First-principles data

* Mo2S2Se4Ti in P3m1: r2SCAN+rVV10 energy above the convex hull 70 meV per atom, cohesive energy of the solid 4.71 eV atom⁻¹, DOS at the Fermi level 0.19 per eV per atom, Sommerfeld constant without mass enhancement 3.96 mJ/(mol K²), volumetric mass density 5.51 g/cm³